compound	space group	theory	result
NiHfB3	No. 63	r²SCAN	Ni quadrupolar coupling magnitude 6.72 MHz; highest ν_NQR(Ni) 3.64 MHz
Sn2Na2RbBr7	No. 44	r²SCAN+rVV10	Na quadrupolar coupling magnitude 0.516 MHz; highest ν_NQR(Na) 0.263 MHz; electric field gradient Vzz at Sn -1.46 ×10²¹ V/m²; Sn-site field-gradient asymmetry parameter 0.37
NaCs2GeSb2	No. 72	r²SCAN+rVV10	Na quadrupolar coupling magnitude 2.13 MHz; highest ν_NQR(Na) 1.06 MHz; electric field gradient Vzz at Ge -0.92 ×10²¹ V/m²; Ge-site field-gradient asymmetry parameter 0.67; Ge quadrupolar coupling magnitude 4.35 MHz; highest ν_NQR(Ge) 0.698 MHz
HfCoGe2	P4/nmm	r²SCAN	Co quadrupolar coupling magnitude 18.8 MHz; highest ν_NQR(Co) 3.69 MHz
GaIn4Ba2Ge3	No. 115	r²SCAN	Ga quadrupolar coupling magnitude 26.6 MHz; highest ν_NQR(Ga) 13.3 MHz
GaPt6V	No. 123	r²SCAN	Ga quadrupolar coupling magnitude 1.78 MHz; highest ν_NQR(Ga) 0.892 MHz
SnCuOS	No. 129	r²SCAN+rVV10	S quadrupolar coupling magnitude 2.27 MHz; highest ν_NQR(S) 1.14 MHz
Au2SrBaAs2	No. 164	r²SCAN+rVV10	Sr quadrupolar coupling magnitude 2.02 MHz; highest ν_NQR(Sr) 0.336 MHz; electric field gradient Vzz at As -17.3 ×10²¹ V/m²; As-site field-gradient asymmetry parameter 0.00; As quadrupolar coupling magnitude 130 MHz; highest ν_NQR(As) 65.0 MHz
SnNiSr	No. 129	r²SCAN	Ni quadrupolar coupling magnitude 0.378 MHz; highest ν_NQR(Ni) 0.189 MHz; electric field gradient Vzz at Sn 3.04 ×10²¹ V/m²; Sn-site field-gradient asymmetry parameter 0.00
InAg5Sr	No. 119	r²SCAN	In quadrupolar coupling magnitude 43.8 MHz; highest ν_NQR(In) 7.31 MHz
Sn2In3CuCa3	No. 189	r²SCAN	Cu quadrupolar coupling magnitude 2.79 MHz; highest ν_NQR(Cu) 1.39 MHz; electric field gradient Vzz at In -7.27 ×10²¹ V/m²; In-site field-gradient asymmetry parameter 0.12; In quadrupolar coupling magnitude 136 MHz; highest ν_NQR(In) 22.6 MHz
RuMnSi	No. 62	r²SCAN	Ru quadrupolar coupling magnitude 32.0 MHz; highest ν_NQR(Ru) 8.89 MHz; electric field gradient Vzz at Si 2.81 ×10²¹ V/m²; Si-site field-gradient asymmetry parameter 0.21
NiCoYGe2	No. 119	r²SCAN	Ge quadrupolar coupling magnitude 36.8 MHz; highest ν_NQR(Ge) 6.13 MHz
MnN2F2	No. 12	r²SCAN+rVV10	N quadrupolar coupling magnitude 5.65 MHz; highest ν_NQR(N) 4.25 MHz; electric field gradient Vzz at F -3.64 ×10²¹ V/m²; F-site field-gradient asymmetry parameter 0.01
Nb2Co6B	Fm-3m	r²SCAN	Co quadrupolar coupling magnitude 15.9 MHz; highest ν_NQR(Co) 3.05 MHz; electric field gradient Vzz at B 0.12 ×10²¹ V/m²; B-site field-gradient asymmetry parameter 0.00; B quadrupolar coupling magnitude 0.113 MHz; highest ν_NQR(B) 0.057 MHz
SnInNi4Ba2	No. 164	r²SCAN	In quadrupolar coupling magnitude 455 MHz; highest ν_NQR(In) 75.8 MHz; electric field gradient Vzz at Sn 19.2 ×10²¹ V/m²; Sn-site field-gradient asymmetry parameter 0.00